formula	space group	system	functional	formation energy with Fermi level in mid gap [eV]
RbOH·H2O	Cmc21	N on O's site, site 4a at 0 0.47 0.1, in the growth that favours it most	r2SCAN with HSE06 band edges	2.84